Compound & Space group & System & Functional & Remark & Result \\
\hline
Ba₂Pd₃AgIn₄ & C222, #21 & neutral Ba vacancy defect (v(Ba)), 30-atom cell, chemical potentials of the pure elements & AM05 & doubtful: it includes the strain energy of another functional's geometry & E_form 3.02 eV \\
Ca₂RuRhN₂ & Pmmm, #47 & - & HSE06 & - & atomic volume 15.8 Å³ per atom \\
Sc₂CuAuC & P4/mmm, #123 & P = 4 GPa & r2SCAN & - & atomic volume 15.2 Å³ per atom \\
Nd2WO6 & P212121 & - & r2SCAN+U & - & bulk modulus 133 GPa \\
Ni₂Pd₄Cu₃Sn₃ & P3m1, #156 & - & r2SCAN & - & length of lattice vector a 4.369 Å; cell length c 10.73 Å; crystallographic density Dx 10.21 g/cm³; mean nearest-neighbour (NN) spacing 2.584 Å; shortest Pd–neighbor distance in the first coordination shell 2.580 Å; largest Pd–ligand distance in the first coordination shell 3.275 Å \\
TiTa₂VC₃ & R3m, #160 & N-for-C substitution (N(C)) (next to 3 Ta and 3 V), 1 out of 12 & HSE06 & - & substitution energy E_sub -1.00 eV \\
P-4m2 Si3Ge(210) [diamond structure (310)] on P42/mnm MgH2(101) & - & - & r2SCAN+rVV10 & - & interfacial work of separation 1.33 J/m²; minimum atom–atom distance between film and substrate 1.52 Å; interface dipole barrier 1.20 eV \\
Gd₄VO₄Se₄ & C2/m, #12 & - & r2SCAN & - & principal EFG component Vzz at the V site -4.98 ×10²¹ V/m²; V quadrupolar asymmetry parameter ηQ 0.02; absolute value of eQV_zz/h at the vanadium nucleus 6.26 MHz; V NQR frequency ν_NQR (highest line) 1.34 MHz \\